r²SCAN with spin–orbit coupling gives holes in weberite-type La3TaO7 in Cmcm a Seebeck coefficient at 900 K (doping 1e+18 per cm³) of 770 μV/K, a Seebeck coefficient at 900 K (doping 1e+19 per cm³) of 571 μV/K, a Seebeck coefficient at 900 K (doping 1e+20 per cm³) of 373 μV/K and a Seebeck coefficient at 900 K (doping 1e+21 per cm³) of 179 μV/K.

HSE06 with spin–orbit coupling gives mobile holes (h⁺) in MgSSeZn in R3m a Seebeck coefficient at 900 K (doping 1e+18 per cm³) of 652 μV/K, a Seebeck coefficient at 900 K (doping 1e+19 per cm³) of 455 μV/K, a Seebeck coefficient at 900 K (doping 1e+20 per cm³) of 265 μV/K and a Seebeck coefficient at 900 K (doping 1e+21 per cm³) of 119 μV/K.

HSE06 with spin–orbit coupling gives electrons as charge carriers in B4ReTh in Cmmm a Seebeck coefficient at 900 K (doping 1e+18 per cm³) of -11 μV/K, a Seebeck coefficient at 900 K (doping 1e+19 per cm³) of -11 μV/K, a Seebeck coefficient at 900 K (doping 1e+20 per cm³) of -11 μV/K and a Seebeck coefficient at 900 K (doping 1e+21 per cm³) of -9 μV/K.

HSE06 with spin–orbit coupling gives holes in Cs2SiF6 in Fm-3m (remark: The holes are so heavy that they may hop rather than move in bands, which the calculation assumes) a Seebeck coefficient at 900 K (doping 1e+18 per cm³) of 943 μV/K, a Seebeck coefficient at 900 K (doping 1e+19 per cm³) of 747 μV/K, a Seebeck coefficient at 900 K (doping 1e+20 per cm³) of 549 μV/K and a Seebeck coefficient at 900 K (doping 1e+21 per cm³) of 351 μV/K.

HSE06 with spin–orbit coupling gives electrons in CaBiGaB2O7 in Cmm2 a Seebeck coefficient at 900 K (doping 1e+18 per cm³) of -734 μV/K, a Seebeck coefficient at 900 K (doping 1e+19 per cm³) of -536 μV/K, a Seebeck coefficient at 900 K (doping 1e+20 per cm³) of -338 μV/K and a Seebeck coefficient at 900 K (doping 1e+21 per cm³) of -143 μV/K.

r²SCAN with spin–orbit coupling gives mobile holes (h⁺) in Pt3Sc2Si2 in Pbam (remark: The undoped crystal's own electrons and holes change the coefficient by 10 μV/K or more up to 10²¹ per cm³ at 300 K, up to 10²¹ at 600 K and up to 10²¹ at 900 K, and the second set's often at heavier doping and lower temperature too. Those values hang on the overlap, and on giving electrons and holes the same relaxation time. HSE06 gives these bands no gap) a Seebeck coefficient at 900 K (doping 1e+18 per cm³) of 10 μV/K, a Seebeck coefficient at 900 K (doping 1e+19 per cm³) of 10 μV/K, a Seebeck coefficient at 900 K (doping 1e+20 per cm³) of 10 μV/K and a Seebeck coefficient at 900 K (doping 1e+21 per cm³) of 9 μV/K.

HSE06 with spin–orbit coupling predicts that mobile holes (h⁺) in AuBaSeTe2Y in Cmcm has a Seebeck coefficient at 900 K (doping 1e+18 per cm³) of 546 μV/K, a Seebeck coefficient at 900 K (doping 1e+19 per cm³) of 352 μV/K, a Seebeck coefficient at 900 K (doping 1e+20 per cm³) of 183 μV/K and a Seebeck coefficient at 900 K (doping 1e+21 per cm³) of 71 μV/K.

r²SCAN with spin–orbit coupling gives holes in YbPo in Fm-3m (remark: The undoped crystal's own electrons and holes change the coefficient by 10 μV/K or more up to 10²¹ per cm³ at 300 K, up to 10²¹ at 600 K and up to 10²¹ at 900 K, and the second set's often at heavier doping and lower temperature too. Those values, of which some even have their sign reversed, hang on the overlap, and on giving electrons and holes the same relaxation time. r2SCAN can close a real gap. HSE06 gives these bands a gap of 0.45 eV; The holes are so heavy that they may hop rather than move in bands, which the calculation assumes) a Seebeck coefficient at 900 K (doping 1e+18 per cm³) of -78 μV/K, a Seebeck coefficient at 900 K (doping 1e+19 per cm³) of -78 μV/K, a Seebeck coefficient at 900 K (doping 1e+20 per cm³) of -79 μV/K and a Seebeck coefficient at 900 K (doping 1e+21 per cm³) of -85 μV/K.